First-principles data

| Compound | Symmetry | Method | Result |
|---|---|---|---|
| Cs2PbV2O7 | R-3m, #166 | r2SCAN meta-GGA | electric field gradient V_zz at V 2.22 ×10²¹ V/m²; vanadium electric field gradient (EFG) asymmetry parameter 0.00; abs(C_Q) for V 2.79 MHz; highest-frequency V NQR line 0.598 MHz |
| BeTe | R-3m, #166 | r2SCAN+rVV10 | electric field gradient V_zz at Be 0.064 ×10²¹ V/m²; beryllium electric field gradient (EFG) asymmetry parameter 0.00; abs(C_Q) for Be 0.082 MHz; highest-frequency Be NQR line 0.041 MHz; electric field gradient V_zz at Te 2.97 ×10²¹ V/m²; tellurium electric field gradient (EFG) asymmetry parameter 0.00 |
| SrEuAu2Sb2 | P-3m1, #164 | r2SCAN+rVV10 | electric field gradient V_zz at Sr 0.11 ×10²¹ V/m²; strontium electric field gradient (EFG) asymmetry parameter 0.00; abs(C_Q) for Sr 0.821 MHz; highest-frequency Sr NQR line 0.137 MHz; europium electric field gradient (EFG) asymmetry parameter 0.00 |
| Y6SnGe2S3 | C2/m, #12 | r2SCAN meta-GGA | electric field gradient V_zz at Sn 10.2 ×10²¹ V/m²; tin electric field gradient (EFG) asymmetry parameter 0.43; electric field gradient V_zz at Ge 0.83 ×10²¹ V/m²; germanium electric field gradient (EFG) asymmetry parameter 0.73; abs(C_Q) for Ge 3.95 MHz; highest-frequency Ge NQR line 0.629 MHz |
| C4H14Cl4N2Pd | P21/c | r2SCAN+rVV10 | electric field gradient V_zz at N 1.43 ×10²¹ V/m²; nitrogen electric field gradient (EFG) asymmetry parameter 0.33; abs(C_Q) for N 0.707 MHz; highest-frequency N NQR line 0.589 MHz |
| MgAg6Sb | P4/mmm | r2SCAN meta-GGA | electric field gradient V_zz at Mg -0.48 ×10²¹ V/m²; magnesium electric field gradient (EFG) asymmetry parameter 0.00; abs(C_Q) for Mg 2.29 MHz; highest-frequency Mg NQR line 0.688 MHz; electric field gradient V_zz at Sb -13.5 ×10²¹ V/m²; antimony electric field gradient (EFG) asymmetry parameter 0.00 |
| Mo2Fe3B2 | Cmmm, #65 | r2SCAN meta-GGA | electric field gradient V_zz at Mo -2.82 ×10²¹ V/m²; molybdenum electric field gradient (EFG) asymmetry parameter 0.15; abs(C_Q) for Mo 1.50 MHz; highest-frequency Mo NQR line 0.449 MHz; electric field gradient V_zz at B -0.25 ×10²¹ V/m²; boron electric field gradient (EFG) asymmetry parameter 0.44 |
| Tl2Hg3S4 | C2/c, #15 | r2SCAN+rVV10 | electric field gradient V_zz at Tl -11.6 ×10²¹ V/m²; thallium electric field gradient (EFG) asymmetry parameter 0.92 |
| MnInO3 | P63cm, #185 | r2SCAN+U | electric field gradient V_zz at Mn 4.91 ×10²¹ V/m²; manganese electric field gradient (EFG) asymmetry parameter 0.04; abs(C_Q) for Mn 39.2 MHz; highest-frequency Mn NQR line 11.8 MHz |
| Zr2Rh4Ir2B | I4/mmm, #139 | r2SCAN meta-GGA | electric field gradient V_zz at Zr 1.74 ×10²¹ V/m²; zirconium electric field gradient (EFG) asymmetry parameter 0.00; abs(C_Q) for Zr 7.41 MHz; highest-frequency Zr NQR line 2.22 MHz; rhodium electric field gradient (EFG) asymmetry parameter 0.56 |
| SrRhPdBi2 | P21/m | r2SCAN+rVV10 | electric field gradient V_zz at Sr -2.29 ×10²¹ V/m²; strontium electric field gradient (EFG) asymmetry parameter 0.69; abs(C_Q) for Sr 16.9 MHz; highest-frequency Sr NQR line 2.71 MHz; electric field gradient V_zz at Rh -2.51 ×10²¹ V/m²; rhodium electric field gradient (EFG) asymmetry parameter 0.89 |
| La2Cu3 | Cmce | r2SCAN meta-GGA | electric field gradient V_zz at La 10.4 ×10²¹ V/m²; lanthanum electric field gradient (EFG) asymmetry parameter 0.68; abs(C_Q) for La 51.6 MHz; highest-frequency La NQR line 10.5 MHz |